According to r²SCAN, C14 YMg2 has a plasma energy ħω_p along a of 3.4 eV and a ħω_p,c of 3.1 eV.

At the r2SCAN+rVV10 with HSE06 band edges level, a Te-on-Cd antisite defect in ordered Hg0.25Cd0.75Te [P-4m2] (site 2f at 0.5 0.5 0.25, in the growth that favours it most) (remark: further charges may be stable) shows a formation energy at the VBM for charge state +2 of 0.65 eV, a formation energy at the VBM for charge state +1 of 0.85 eV, a formation energy at the VBM for charge state 0 of 1.17 eV, a formation energy at the VBM for charge state -1 of 2.21 eV and a formation energy at the VBM for charge state -2 of 3.11 eV.

According to r2SCAN with HSE06 band edges, a Se-on-Si antisite defect in Ag2BeSiSe4 [I-4] (remark: further charges may be stable) has a (0/-) level relative to the valence band maximum of 1.50 eV, a (0/-) level's depth below the conduction band minimum of 0.94 eV, a (-/2-) level relative to the valence band maximum of 1.66 eV and a (-/2-) level's depth below the conduction band minimum of 0.78 eV.

At the PBE0 level, a substitutional W impurity at the Hf site complexed with a substitutional Si impurity at the Hf site in ordered Hf0.5Zr0.5O2 [Pc] (an ordered alloy) (remark: some electrons of Si_Hf–W_Hf(-3) may be the host's own; some electrons of Si_Hf(-2) may be the host's own) shows a pairing energy (Si_{Hf}^2- + W_{Hf}^- ⇌ (Si_{Hf}-W_{Hf})^3-, positive if bound) of 0.20 eV.

At the r²SCAN level, NbNiCuIn [F-43m] shows a partial DOS of Nb 4d states at E_F per eV and Nb atom of 1.12, a partial DOS of Ni 3d states at E_F per eV and Ni atom of 0.63, a partial DOS of Cu 3d states at E_F per eV and Cu atom of 0.074, a partial DOS of In 5s states at E_F per eV and In atom of 0.011 and a partial DOS of In 5p states at E_F per eV and In atom of 0.19.

According to r2SCAN shifted to the HSE06 gap, KLiPuS3 [Cmcm] has a computed onset energy in excess of the band gap E_g of 0.60 eV, a direct absorption onset at α = 10 μm⁻¹ of 2.21 eV, an α at 589 nm (direct transitions only) of 0.27 per μm and an ideal solar cell efficiency for a 0.5 μm thick absorber with direct absorption only of 14.0 %.

At the MACE-MPA-0 (machine-learned potential) level, PaAsSe [P4/nmm] shows a c44 of 52.16 GPa, a Poisson's ratio from the Hill-averaged bulk and shear moduli of 0.297, a longitudinal sound velocity v_l (polycrystalline) of 3.992 km/s, a transverse sound velocity v_t of the polycrystalline aggregate of 2.145 km/s and a Debye temperature derived from elastic moduli of 253.2 K.

According to r2SCAN+rVV10, the MgO(100)/cubic CdSe(100) interface, lattice match 3 has a work of separation (WoS) of 0.626 J m⁻², a shortest nearest-neighbor distance across the interface of 2.31 angstrom and an interfacial dipole of -1.04 eV.

At the PBEsol level, ordered Si0.5Sn0.5 [Pmm2] (remark: without LO-TO splitting) shows a maximum zone-center phonon frequency (no LO-TO splitting) of 436 cm-1.

According to HSE06, Ni substituting for V in MgVO3 [Cmcm] (1 in 6) (remark: doubtful) has a computed largest spacing between adjacent energy levels near the Fermi level of 1.148 eV.

At the r²SCAN level, Ba2Mg2Ga [C2/c] shows a mean atomic volume of 34.4 Å³/atom.

At the r²SCAN level, V6BC3 [P21/m] shows a bare Drude plasma energy of 2.42 eV, a lowest of the three principal unscreened plasma energies of 2.29 eV, a lowest plasmon energy of 12.02 eV, an absorptance averaged over the solar spectrum in the opaque limit of 42 %, a VLT (10 nm film) of 19 % and a bandwidth of hyperbolic dispersion of 0.00 eV.

According to r²SCAN, a random substitutional alloy of HfxZr1−xC (x = 0.233) [Fm-3m] has a mean atomic volume of 12.9 Å³/atom.

According to r²SCAN, SrRhIrP2 [P3221] has a nearest-neighbour bond length d(Ir–P) of 2.28 angstrom, a nearest-neighbour bond length d(Rh–P) of 2.32 angstrom and a nearest-neighbour bond length d(Sr–P) of 3.08 angstrom.

According to r²SCAN, CoPdPt3 [C2/m] has an electron occupation of the 3d subshell per cobalt atom of 7.5, an E_F-referenced center of mass of the occupied Co 3d partial DOS of -2.71 eV, an electron occupation of the 4d subshell per palladium atom of 9.3, an E_F-referenced center of mass of the occupied Pd 4d partial DOS of -2.75 eV, an electron occupation of the 5d subshell per platinum atom of 9.0 and an E_F-referenced center of mass of the occupied Pt 5d partial DOS of -3.50 eV.

According to r²SCAN, Sc4TiN5 [I4/mmm] has a net magnetic moment μ of 0.00 μ_B/atom.

According to r²SCAN, Cr6BC3 [Amm2] has a nearest-neighbour bond length d(Cr–C) of 1.93 angstrom and a nearest-neighbour bond length d(Cr–B) of 2.05 angstrom.

At the r2SCAN shifted to the HSE06 gap level, BiAl(PO4)2 [C2/m] shows a direct absorption onset at α = 1 μm⁻¹ of 5.55 eV, a computed onset energy in excess of the band gap E_g of 0.38 eV, a direct absorption onset at α = 10 μm⁻¹ of 5.71 eV, an α at 589 nm (direct transitions only) of 0.00 per μm and an ideal solar cell efficiency for a 0.5 μm thick absorber with direct absorption only of 0.0 %.

At the r²SCAN level, Zr5B6 [Cmmm] shows an electron occupation of the 4d subshell per zirconium atom of 2.9, an E_F-referenced center of mass of the occupied Zr 4d partial DOS of -2.24 eV, an electron occupation of the 2p subshell per boron atom of 2.5 and an E_F-referenced center of mass of the occupied B 2p partial DOS of -3.49 eV.

According to r²SCAN, Y2NpO6 [P42/mnm] has a magnetic polarization J of 0.088 T.

At the PBEsol level, TaNbO5 [P21/m] shows a mean atomic volume of 13.8 Å³/atom.

According to r²SCAN, NbNi9Ge2 [P4/mmm] has an ω_p of 2.14 eV, a v_F,rms of 2.37 ×10⁵ m/s, a ρ·λ of 27.3 ×10⁻¹⁶ Ω m², a minimum plasma frequency of 1.16 eV, a maximum Drude plasma frequency of 2.49 eV and an electrical resistivity times electron mean free path (ρ·λ) for transport along the best axis of 20.8 ×10⁻¹⁶ Ω m².

According to CAM-B3LYP, B2NAs [P-4m2] (+0.8% uniaxial strain along [001]) has a computed direct gap E_g,dir of 3.885 eV.

According to r²SCAN, Pd5Sn7 [I4mm] (remark: metallic, and in good metals electrons carry most of the heat) has a B/G of 2.98, a longitudinal speed of sound of 3.97 km/s, a transverse acoustic velocity of 1.91 km/s, a v_m of 2.15 km/s, a θ_Debye of 232 K and a theoretical minimum κ_L of 0.57 W m-1 K-1.

According to r2SCAN+U shifted to the HSE06 gap, RbUReO6 [Imm2] has a static index of refraction (electronic only) of 3.38, an electronic dielectric constant of 11.4, an optical anisotropy Δn in the long-wavelength limit of 2.322, a Δn(589 nm) of 2.164 and a direct absorption onset at α = 1 μm⁻¹ of 1.02 eV.

At the PBEsol level, MgPb3S4 [C2/m] shows a lattice parameter a of 6.973 angstrom, a b lattice parameter of 4.033 angstrom and a c-axis lattice parameter of 26.95 angstrom.

According to r²SCAN, ScGa2AlO6 [C2/c] (at 600 K) has a median phonon MFP for thermal transport of 38 nm, a median phonon group velocity (heat-carrying modes) of 4.0 km/s and a median heat-carrier lifetime of 8.5 ps.

According to r²SCAN, LiAg2US4 [P2/m] has a computed lowest direct bandgap of 0.31 eV and a computed E_g^SOC of 0.14 eV.

At the r²SCAN level, Ba2PdAu4Ge3 [P-4m2] shows an Im ε_inter at ħω = 3 eV of 7.8 and an Im ε_inter at ħω = 5 eV of 6.4.

At the r²SCAN level, Cu5Zn2 [C2/c] shows a 400–700 nm absorption cross section per volume of a sphere in water in the small-particle limit of 24 μm²/μm³ and a 700–1350 nm absorption cross section per volume of a sphere in water in the small-particle limit of 1.6 μm²/μm³.

According to r²SCAN, Ca2RuAl3 [R-3m] has an absolute value of eQV_zz/h at the ruthenium nucleus of 5.19 MHz, a max. NQR freq. (Ru) of 1.56 MHz, a main component V_zz of the EFG tensor at Al of -2.77 ×10²¹ V/m², a quadrupole asymmetry parameter for aluminum of 0.06, an absolute value of eQV_zz/h at the aluminum nucleus of 9.83 MHz and a max. NQR freq. (Al) of 2.95 MHz.

At the r²SCAN level, CaAl2F8 [C2/c] shows a single-crystal elastic constant C46 of -12.8 GPa.